Ga2 In1 Mn2 (Cmmm) by HSE06 hybrid DFT (remark: not the ground state; doubtful: it relaxed to a cell whose proportions differ from the given one's by over 8%) -> unit cell volume (10 atoms) 182.3 Å³
C6 Pb1 Si5 (Pmm2) by GFN1-xTB (tight binding) -> unit cell volume (12 atoms) 144.5 Å³
Ba1 Ca1 Fe1 O5 Sr1 (Imm2) by PET-OMat-S (machine-learned potential) -> unit cell volume (Z = 2) 264.3 Å³
Ag2SrSnCl6 (R3) by DFT (PBEsol) -> unit cell volume (hexagonal axes, 30 atoms) 796.5 Å³, volume per atom 26.55 Å³
AgWO$_3$(OH)·H$_2$O (P2$_1$) by r2SCAN meta-GGA -> unit cell volume 210.6 Å³, number of formula units Z 2
caesium cadmium bromide (P6$_3$/mmc) by PET-OMAD-S (machine-learned potential) -> unit cell volume 336.7 Å³, number of formula units Z 2
Al2 S2 Te1 (I4$_1$md) by r²SCAN+rVV10 -> unit cell volume 503.4 Å³, number of atoms in the cell 20
Ba2 O11 Te2 V2 (P2$_1$/m) by r²SCAN+D3 -> unit cell volume (34 atoms) 545.0 Å³
Mn1 O6 S1 Sr1 (P312) by DFT (PBEsol) -> unit cell volume 104.6 Å³, number of formula units Z 1
ScMn6Si6 (P6/mmm) by r2SCAN meta-GGA -> unit cell volume (13 atoms) 168.7 Å³
Al2 Co4 Fe1 Nb1 (P4/mmm) by r2SCAN meta-GGA -> unit cell volume 98.88 Å³, number of atoms in the cell 8, volume per atom 12.36 Å³
Ca1 Sn1 Te2 (P1) by PET-MAD-S 1.6 (machine-learned potential) -> unit cell volume 130.1 Å³, number of formula units Z 1, volume per atom 32.53 Å³
rubidium hexafluoroplumbate (P$\bar{3}$m1) by r2SCAN meta-GGA -> unit cell volume (Z = 1) 157.3 Å³
Er3 Ga1 S6 (Cmc2$_1$) by HSE06 hybrid DFT -> unit cell volume 890.0 Å³, number of formula units Z 4
HgCd3In2As2S4 (P1) by HSEsol -> unit cell volume (12 atoms) 308.8 Å³
Al1 C1 Ti1 W1 (P$\bar{3}$m1) by DFT (PBEsol) -> unit cell volume 105.9 Å³, number of atoms in the cell 8
Ca1 O2 Sn2 Sr5 (I4/mmm) by DFT-LDA -> unit cell volume (20 atoms) 492.3 Å³
Al1 Au1 S2 (P4/mmm) by rev-vdW-DF2 -> unit cell volume (Z = 1) 69.98 Å³, volume per atom 17.49 Å³
Ag3 Rb1 S2 (P$\bar{3}$m1) by r2SCAN meta-GGA -> unit cell volume 174.1 Å³, number of atoms in the cell 6
GaAlTe3 (Imma) by DFT (PBEsol) -> unit cell volume 550.8 Å³, number of atoms in the cell 20, volume per atom 27.54 Å³
chalcopyrite silver aluminium telluride by optB86b-vdW -> unit cell volume (Z = 4) 490.3 Å³
As4 O4 Se3 (Amm2) by HSE03 -> unit cell volume 370.1 Å³, number of atoms in the cell 22
Zn3InGaO6 (R3m) by PET-OMAD-S (machine-learned potential) -> unit cell volume (hexagonal axes, Z = 3) 388.6 Å³
BaPbScTaO6 (R3m) by r2SCAN meta-GGA -> unit cell volume (hexagonal axes, Z = 3) 416.1 Å³, volume per atom 13.87 Å³
Cd1 Cu1 Ga1 O3 (P3m1) by PET-MAD-S 1.6 (machine-learned potential) -> unit cell volume 66.11 Å³, number of atoms in the cell 6
O1 Se2 Ti2 (Pnma) by r²SCAN+rVV10 -> unit cell volume (Z = 4) 335.2 Å³
Ge2 O9 Sr3 Zr1 (P$\bar{3}$m1) by r2SCAN meta-GGA -> unit cell volume (15 atoms) 179.7 Å³
Ge2 Sb2 Se5 (P$\bar{3}$m1) by r²SCAN+rVV10 -> unit cell volume (Z = 1) 228.7 Å³
hcp potassium metal by r²SCAN-L -> unit cell volume 145.1 Å³, number of atoms in the cell 2
Ge1 S1 Se3 Zr1 (Cmc2$_1$) by PET-OMat-S+D3(BJ) (machine-learned potential) -> unit cell volume 554.9 Å³, number of formula units Z 4, volume per atom 23.12 Å³
B2 HfCo (Pm-3m) by PBE0 -> unit cell volume 32.96 Å³, number of atoms in the cell 2
PbHg2ZnTe4 (Pmm2) by r2SCAN meta-GGA -> unit cell volume 289.8 Å³, number of atoms in the cell 8, volume per atom 36.23 Å³